DFT results

HSE predicts that TcYbSi2O7 (C2, No. 5) has a computed Eg of 1.03 eV.